compound & space group & case & theory & remark & result & observed \\
\hline
tetragonal Si$_5$C$_3$Ge$_2$ & I$\bar{4}$m2, #119 & - & GFN1-xTB (tight binding) & - & lowest optical phonon at the zone centre (negative if imaginary) 81.87 cm⁻¹ & - \\
A15 iron & - & - & DFT-HSE06 & - & density of states within about 0.2 eV of the Fermi level 0.461 states/eV per atom; spin polarisation near the Fermi level -52.95 %; largest spin moment on one atom 3.081 μB & Fe (γ (fcc), Fm-3m): ordered moment 0.7 μB (for Fe, approximate, metastable γ-Fe at low temperature) \\
rhombohedral platinum rhodium telluride (PtRhTe$_2$) & R3m, #160 & - & r²SCAN+rVV10 & - & resistivity times mean free path along worst axis 19.3 ×10⁻¹⁶ Ω m² & - \\
SrPd3Ga2 & P6/mmm & - & DFT-r2SCAN & - & field gradient Vzz (Sr) 3.80 ×10²¹ V/m²; field gradient's asymmetry (Sr) 0.00; quadrupole coupling size (Sr) 28.1 MHz; highest NQR line (Sr) 4.68 MHz; field gradient Vzz (Pd) -5.65 ×10²¹ V/m²; field gradient's asymmetry (Pd) 0.55 & - \\
Ti$_5$Si$_3$(10$\bar{1}$1)/Si(001) interface with Ge substituted for Si & - & sheet concentration of 1.69×10¹⁴ atoms/cm² & DFT-HSE06 & an idealized interface; the same calculation in r2SCAN failed its lab check & shift of the electron barrier (doped less clean) -0.02 eV & - \\
monoclinic strontium zinc fluoride (SrZnF$_4$) & C2/c, #15 & K on the Sr site, sublattice concentration 1/4 & RS-DDH & - & net spin moment of the cell 1 μB; largest spin moment on one atom 0.153 μB & - \\
FrRbCu2Te2 & Cm & - & r²SCAN+rVV10 shifted to the HSE06 gap & - & refractive index at 589 nm (at 33° from c) 2.23; refractive index at 589 nm (along b) 2.77; refractive index at 589 nm (at 46° from a) 2.82 & - \\
rhombohedral lithium barium magnesium silicide (Li$_2$BaMg$_2$Si$_2$) & R$\bar{3}$m, #166 & - & HSE06 + spin-orbit coupling & - & undoped conductivity over relaxation time (300 K) 2.1 ×10¹⁸ per Ω m s; undoped conductivity over relaxation time (600 K) 6.2 ×10¹⁸ per Ω m s; undoped conductivity over relaxation time (900 K) 11 ×10¹⁸ per Ω m s & - \\